[r2SCAN+D3(BJ)] monoclinic WMo₃Se₄S₄ in No. 8: unit cell volume = 462.8 Å³, number of formula units Z = 2, volume per atom = 19.28 Å³
[DFT-r2SCAN] Pd2NiSn in Fm-3m: unit-cell volume (16 atoms) = 241.5 Å³
[r2SCAN+rVV10] rhombohedral NiFe₄ in No. 166: volume of the unit cell (hexagonal axes, 15 atoms) = 172.8 Å³, volume per atom = 11.52 Å³
[DFT-PBE] cubic Mg₈Si₃Ge in No. 221: unit-cell volume = 258.8 Å³, number of formula units Z = 1, volume per atom = 21.56 Å³
[DFT-r2SCAN] LiCe2MnS5 in Cmc21: cell volume V (Z = 4) = 729.0 Å³
[DFT (LDA)] rhombohedral CuAuBr₆ in No. 148: volume of the unit cell (hexagonal axes) = 587.1 Å³, number of atoms in the cell = 24, volume per atom = 24.46 Å³
[MACE-MPA-0 (machine-learned potential)] tetragonal Al₆La in No. 125: volume of the unit cell (Z = 2) = 285.9 Å³
[AM05] WNi3Zn2 in P4/mmm: unit-cell volume (Z = 1) = 71.65 Å³
[DFT-PBEsol] Sc2AuAl in P4/mmm: cell volume V (4 atoms) = 76.33 Å³, volume per atom = 19.08 Å³
[DFT-PBE] rhombohedral WCrCN in No. 160: conventional cell volume (hexagonal axes, 12 atoms) = 118.3 Å³
[DFT-PBEsol] monoclinic SrTeO₄ in No. 13: unit-cell volume (Z = 2) = 174.3 Å³
[PET-OMAD-S (machine-learned potential)] WTa4C5 in R3m (remark: doubtful: it relaxed to a cell whose proportions differ from the given one's by over 8%): volume of the unit cell (hexagonal axes) = 378.7 Å³, number of atoms in the cell = 30, volume per atom = 12.62 Å³
[DFT-r2SCAN] tetragonal MgLa₂Sb₄ in No. 115: cell volume (7 atoms) = 217.1 Å³, volume per atom = 31.02 Å³
[DFT-PBEsol] trigonal TiK₂Cl₆ in No. 164: unit cell volume (Z = 1) = 229.4 Å³
[DFT-PBEsol] hexagonal ScMg₂ in No. 194: cell volume (Z = 2) = 138.8 Å³
[HSE06+D3] monoclinic HgAg₂GeTe₂Se₂ in No. 5: conventional cell volume = 440.6 Å³, number of formula units Z = 2, volume per atom = 27.54 Å³
[DFT-r2SCAN] rhombohedral Ca₃SiO₅: unit cell volume (hexagonal axes) = 1103 Å³, number of formula units Z = 9
[DFT-HSE06] NaLuTi2O6 in R3: unit cell volume (hexagonal axes, 30 atoms) = 349.2 Å³
[r2SCAN+rVV10] orthorhombic LiRbBr₂ in No. 63: unit cell volume = 490.4 Å³, number of formula units Z = 4
[DFT-PBEsol] quartz-type GeO₂: unit cell volume = 122.8 Å³, number of formula units Z = 3
[r2SCAN+rVV10] monoclinic ordered TlI₀.₄Cl₀.₆ in No. 12: cell volume V = 722.8 Å³, number of atoms in the cell = 20, volume per atom = 36.14 Å³
[DFT-HSE06] monoclinic Sr₂Ge₃O₈ in No. 12: conventional cell volume (Z = 2) = 327.3 Å³, volume per atom = 12.59 Å³
[PET-MAD-S 1.6 (machine-learned potential)] rhombohedral Zn₂Cd₃S₅ in No. 160: cell volume (hexagonal axes) = 689.2 Å³, number of formula units Z = 3, volume per atom = 22.97 Å³
[MACE-MPA-0 (machine-learned potential)] Pd3Au4 in Immm: volume of the conventional unit cell (Z = 2) = 236.3 Å³, volume per atom = 16.88 Å³
[PBE+U] cubic RuV₃Sr₄O₁₂ in No. 229: cell volume V = 480.8 Å³, number of formula units Z = 2
[DFT-PBE] trigonal CuAl₂ in No. 164: unit cell volume (3 atoms) = 44.45 Å³
[DFT-r2SCAN] monoclinic SnCs₅P₃ in No. 14: volume of the conventional unit cell (Z = 4) = 1363 Å³, volume per atom = 37.85 Å³
[DFT-r2SCAN] monoclinic NdAl₃B₄O₁₂ in No. 15: cell volume V = 736.8 Å³, number of atoms in the cell = 80
[r2SCAN+rVV10] rutile-type SiO₂: unit cell volume = 46.50 Å³, number of atoms in the cell = 6, volume per atom = 7.750 Å³
[TPSS] orthorhombic RuTiSi in No. 62: unit cell volume (Z = 4) = 171.9 Å³, volume per atom = 14.33 Å³
[DFT-HSE06] trigonal V₂TiTa₂N₅ in No. 156: volume of the unit cell = 95.55 Å³, number of formula units Z = 1
[DFT-HSE06] tetragonal ZnSrO₂ in No. 122: cell volume (16 atoms) = 231.7 Å³